Simulation summary

r2SCAN+rVV10 gives Ba3Rh4Sb4 (Immm) a nearest neighbours (Rh–Sb) of 2.60 Å and a nearest neighbours (Ba–Sb) of 3.42 Å.
hybrid DFT (HSE06) predicts that the HgZnTe$_{2}$(102) surface (I$\bar{4}$2d) (top layer Te, then Hg$_{2}$Zn$_{2}$Te$_{2}$, from the bulk band edges) has a surface ionization energy of 5.44 eV.
DFT (r2SCAN) predicts that Mn$_{5}$C$_{2}$ (C2/c) has a shear modulus of 80 GPa and a Young's modulus of 201 GPa.
hybrid DFT (HSE06) predicts that MgZnPt2O6 (R3) has a highest zone-centre vibration of the computed cell of 691.3 cm⁻¹ and an energy of mixing from MgPtO3 and ZnPtO3 in the R3c structure of 1.732 meV/atom.
DFT (PBEsol) gives Ga$_{4}$As$_{3}$P (Cm) a shear modulus (Hill average) of 44.63 GPa, a Young's modulus (Hill average) of 111.1 GPa, a highest zone-centre vibration of the computed cell of 341.8 cm⁻¹, an energy of mixing from GaAs and GaP in the P63mc structure of 6.605 meV/atom, a Poisson's ratio (Hill average) of 0.245 and a Vickers hardness (empirical estimate) of 6.739 GPa.
HSE06 with spin-orbit coupling where it matters, at 300 K predicts that Hf$_{3}$OS$_{5}$ (P2$_{1}$/m) (carriers: electrons) has a density-of-states mass of the electrons in HSE06 of 1.90 mₑ.
PBEsol+DMFT at 600 K with a fixed double counting predicts that Ni$_{4}$Cd (I4/m) has a magnetic ions' share of the states at the poorer edge of the gap by DMFT, taken as 0 if there is no gap or a wide band sets it of 0.00 %.
DFT (r2SCAN) predicts that TiCuAs$_{2}$ (P4/nmm) has an electrons per atom (filled shells, Ti 3d) of 3.0, a band centre from the Fermi level (filled shells, Ti 3d) of -2.57 eV, an electrons per atom (filled shells, Cu 3d) of 9.7, a band centre from the Fermi level (filled shells, Cu 3d) of -3.69 eV, an electrons per atom (filled shells, As 4s) of 1.7 and a band centre from the Fermi level (filled shells, As 4s) of -11.90 eV.